Task: estimate the r2SCAN result for KFeGeO4 (P63).
Answer: net magnetic moment 0.00 μB/formula unit

Q: What does r2SCAN+U give for orthorhombic Li2VBr4 (Cmmm, #65)?
A: The net magnetic moment is 0.00 μB/formula unit.

Task: estimate the PBE result for monoclinic Ca3Co3In (Pm, #6) (remark: another spin order may be lower).
Answer: net magnetic moment 2.34 μB/formula unit

Task: estimate the HSE06 result for Ni7Ag2 (P-62m) (remark: doubtful: the cell isn't fully relaxed; another spin order may be lower).
Answer: net magnetic moment 6.82 μB/formula unit